DFT results

Crystal & Space group & System & Functional & Computed minimum vertical band gap [eV] & experimental value \\
\hline
4H-carborundum & - & biaxial ε_∥ = -0.5%, (11-20) plane & GFN1-xTB (tight binding) & 3.120 & unstrained SiC (3C, F-43m): smallest direct gap = 6.0 eV (298 K) \\
Sc2GeAt2 & R-3m, #166 & - & HSE06+D3(BJ) & 1.320 & - \\